Calculated properties

* NaSr4Sb3O12 [P21/c]: r²SCAN heat capacity at constant volume (50 K) 74 J/(mol K), heat capacity at constant volume (100 K) 190 J/(mol K), heat capacity at constant volume (200 K) 332 J/(mol K), heat capacity at constant volume (298 K) 400 J/(mol K), heat capacity at constant volume (600 K) 468 J/(mol K), heat capacity at constant volume (1000 K) 488 J/(mol K)
* C₆H₁₂MnN₈O₄ [P-1, No. 2]: r2SCAN+rVV10 heat capacity at constant volume (50 K) 71 J/(mol K), heat capacity at constant volume (100 K) 155 J/(mol K), heat capacity at constant volume (200 K) 264 J/(mol K), heat capacity at constant volume (298 K) 347 J/(mol K), heat capacity at constant volume (600 K) 508 J/(mol K), heat capacity at constant volume (1000 K) 617 J/(mol K)
* Rb₄OBr₂ [I4/mmm, No. 139]: r2SCAN+rVV10 heat capacity at constant volume (50 K) 114.1 J/(mol K), heat capacity at constant volume (100 K) 146.3 J/(mol K), heat capacity at constant volume (200 K) 164.5 J/(mol K), heat capacity at constant volume (298 K) 170.1 J/(mol K), heat capacity at constant volume (600 K) 173.6 J/(mol K), heat capacity at constant volume (1000 K) 174.3 J/(mol K)
* C₄H₆ClLiO₆ [P-1, No. 2]: r2SCAN+rVV10 heat capacity at constant volume (50 K) 58 J/(mol K), heat capacity at constant volume (100 K) 94 J/(mol K), heat capacity at constant volume (200 K) 146 J/(mol K), heat capacity at constant volume (298 K) 194 J/(mol K), heat capacity at constant volume (600 K) 301 J/(mol K), heat capacity at constant volume (1000 K) 365 J/(mol K)
* PtGaCrO₆ [P4₂nm, No. 102]: r²SCAN heat capacity at constant volume (50 K) 13.5 J/(mol K), heat capacity at constant volume (100 K) 51.3 J/(mol K), heat capacity at constant volume (200 K) 118.8 J/(mol K), heat capacity at constant volume (298 K) 160.2 J/(mol K), heat capacity at constant volume (600 K) 204.3 J/(mol K), heat capacity at constant volume (1000 K) 216.9 J/(mol K)
* TmPdSn [P-62m, No. 189]: r²SCAN heat capacity at constant volume (50 K) 35.4 J/(mol K), heat capacity at constant volume (100 K) 59.7 J/(mol K), heat capacity at constant volume (200 K) 70.5 J/(mol K), heat capacity at constant volume (298 K) 72.9 J/(mol K), heat capacity at constant volume (600 K) 74.4 J/(mol K), heat capacity at constant volume (1000 K) 74.7 J/(mol K)
* Ca₄Ag₃F₁₂ [Im-3, No. 204]: r²SCAN heat capacity at constant volume (50 K) 131 J/(mol K), heat capacity at constant volume (100 K) 256 J/(mol K), heat capacity at constant volume (200 K) 384 J/(mol K), heat capacity at constant volume (298 K) 428 J/(mol K), heat capacity at constant volume (600 K) 462 J/(mol K), heat capacity at constant volume (1000 K) 469 J/(mol K)
* NiCrV₄O₁₂ [P1, No. 1]: r2SCAN+U heat capacity at constant volume (50 K) 50 J/(mol K), heat capacity at constant volume (100 K) 139 J/(mol K), heat capacity at constant volume (200 K) 261 J/(mol K), heat capacity at constant volume (298 K) 328 J/(mol K), heat capacity at constant volume (600 K) 407 J/(mol K), heat capacity at constant volume (1000 K) 432 J/(mol K)
* methylammonium hexafluorosilicate (C₂H₁₂F₆N₂Si) [Pnnm, No. 58]: r2SCAN+rVV10 heat capacity at constant volume (50 K) 60 J/(mol K), heat capacity at constant volume (100 K) 122 J/(mol K), heat capacity at constant volume (200 K) 202 J/(mol K), heat capacity at constant volume (298 K) 253 J/(mol K), heat capacity at constant volume (600 K) 361 J/(mol K), heat capacity at constant volume (1000 K) 439 J/(mol K)
* LiSmO₂ [P2₁/c, No. 14]: r²SCAN heat capacity at constant volume (50 K) 10.8 J/(mol K), heat capacity at constant volume (100 K) 30.8 J/(mol K), heat capacity at constant volume (200 K) 62.8 J/(mol K), heat capacity at constant volume (298 K) 78.8 J/(mol K), heat capacity at constant volume (600 K) 93.6 J/(mol K), heat capacity at constant volume (1000 K) 97.6 J/(mol K)
* GaAl₃N₄ [Pm, No. 6]: r²SCAN heat capacity at constant volume (50 K) 5.6 J/(mol K), heat capacity at constant volume (100 K) 29.6 J/(mol K), heat capacity at constant volume (200 K) 83.2 J/(mol K), heat capacity at constant volume (298 K) 124.0 J/(mol K), heat capacity at constant volume (600 K) 174.4 J/(mol K), heat capacity at constant volume (1000 K) 189.6 J/(mol K)
* KCuO [I4/mmm, No. 139]: r²SCAN heat capacity at constant volume (50 K) 20.7 J/(mol K), heat capacity at constant volume (100 K) 41.4 J/(mol K), heat capacity at constant volume (200 K) 57.6 J/(mol K), heat capacity at constant volume (298 K) 64.8 J/(mol K), heat capacity at constant volume (600 K) 71.7 J/(mol K), heat capacity at constant volume (1000 K) 73.8 J/(mol K)
* MnAl₁₂ [Im-3, No. 204]: r²SCAN heat capacity at constant volume (50 K) 32 J/(mol K), heat capacity at constant volume (100 K) 136 J/(mol K), heat capacity at constant volume (200 K) 251 J/(mol K), heat capacity at constant volume (298 K) 287 J/(mol K), heat capacity at constant volume (600 K) 315 J/(mol K), heat capacity at constant volume (1000 K) 321 J/(mol K)
* CH3NH3F [R3m]: r2SCAN+rVV10 heat capacity at constant volume (50 K) 21.6 J/(mol K), heat capacity at constant volume (100 K) 45.0 J/(mol K), heat capacity at constant volume (200 K) 66.6 J/(mol K), heat capacity at constant volume (298 K) 80.1 J/(mol K), heat capacity at constant volume (600 K) 121.5 J/(mol K), heat capacity at constant volume (1000 K) 160.2 J/(mol K)
* Cd₂(SeO₃)F₂ [Pnma, No. 62]: r²SCAN heat capacity at constant volume (50 K) 44.8 J/(mol K), heat capacity at constant volume (100 K) 92.0 J/(mol K), heat capacity at constant volume (200 K) 141.6 J/(mol K), heat capacity at constant volume (298 K) 164.8 J/(mol K), heat capacity at constant volume (600 K) 188.8 J/(mol K), heat capacity at constant volume (1000 K) 195.2 J/(mol K)
* Rh2Te2IBr [Cm]: r2SCAN+rVV10 heat capacity at constant volume (50 K) 55.8 J/(mol K), heat capacity at constant volume (100 K) 106.8 J/(mol K), heat capacity at constant volume (200 K) 136.2 J/(mol K), heat capacity at constant volume (298 K) 143.4 J/(mol K), heat capacity at constant volume (600 K) 148.2 J/(mol K), heat capacity at constant volume (1000 K) 148.8 J/(mol K)
* LaAu₂Si₂ [I4/mmm, No. 139]: r²SCAN heat capacity at constant volume (50 K) 52.0 J/(mol K), heat capacity at constant volume (100 K) 83.5 J/(mol K), heat capacity at constant volume (200 K) 109.0 J/(mol K), heat capacity at constant volume (298 K) 117.0 J/(mol K), heat capacity at constant volume (600 K) 122.5 J/(mol K), heat capacity at constant volume (1000 K) 124.0 J/(mol K)
* CdI2-type magnesium iodide (MgI2): r2SCAN+rVV10 heat capacity at constant volume (50 K) 36.9 J/(mol K), heat capacity at constant volume (100 K) 57.9 J/(mol K), heat capacity at constant volume (200 K) 69.3 J/(mol K), heat capacity at constant volume (298 K) 72.3 J/(mol K), heat capacity at constant volume (600 K) 74.1 J/(mol K), heat capacity at constant volume (1000 K) 74.7 J/(mol K) [measured: heat capacity = 74.8 J/(mol K) (298 K)]
* AgCuGeSe₃ [Cc, No. 9]: r²SCAN heat capacity at constant volume (50 K) 61.2 J/(mol K), heat capacity at constant volume (100 K) 106.8 J/(mol K), heat capacity at constant volume (200 K) 135.6 J/(mol K), heat capacity at constant volume (298 K) 142.8 J/(mol K), heat capacity at constant volume (600 K) 148.2 J/(mol K), heat capacity at constant volume (1000 K) 148.8 J/(mol K)
* RbI2 [I4/mmm]: r2SCAN+rVV10 heat capacity at constant volume (50 K) 56.7 J/(mol K), heat capacity at constant volume (100 K) 69.0 J/(mol K), heat capacity at constant volume (200 K) 73.2 J/(mol K), heat capacity at constant volume (298 K) 74.1 J/(mol K), heat capacity at constant volume (600 K) 74.7 J/(mol K), heat capacity at constant volume (1000 K) 74.7 J/(mol K)
* barium orthogermanate (Ba₂GeO₄) [P2₁/c, No. 14]: r²SCAN heat capacity at constant volume (50 K) 44.1 J/(mol K), heat capacity at constant volume (100 K) 85.4 J/(mol K), heat capacity at constant volume (200 K) 123.9 J/(mol K), heat capacity at constant volume (298 K) 143.5 J/(mol K), heat capacity at constant volume (600 K) 164.5 J/(mol K), heat capacity at constant volume (1000 K) 170.8 J/(mol K)
* Nb₃Sb₂Te₅ [I-43m, No. 217]: r²SCAN heat capacity at constant volume (50 K) 76 J/(mol K), heat capacity at constant volume (100 K) 169 J/(mol K), heat capacity at constant volume (200 K) 224 J/(mol K), heat capacity at constant volume (298 K) 237 J/(mol K), heat capacity at constant volume (600 K) 246 J/(mol K), heat capacity at constant volume (1000 K) 248 J/(mol K)
* K2BiInI6 [R3]: r2SCAN+rVV10 heat capacity at constant volume (50 K) 181 J/(mol K), heat capacity at constant volume (100 K) 228 J/(mol K), heat capacity at constant volume (200 K) 244 J/(mol K), heat capacity at constant volume (298 K) 247 J/(mol K), heat capacity at constant volume (600 K) 249 J/(mol K), heat capacity at constant volume (1000 K) 249 J/(mol K)
* Ag2ScInSe4 [I-4]: r2SCAN+rVV10 heat capacity at constant volume (50 K) 89.6 J/(mol K), heat capacity at constant volume (100 K) 144.8 J/(mol K), heat capacity at constant volume (200 K) 180.8 J/(mol K), heat capacity at constant volume (298 K) 190.4 J/(mol K), heat capacity at constant volume (600 K) 197.6 J/(mol K), heat capacity at constant volume (1000 K) 198.4 J/(mol K)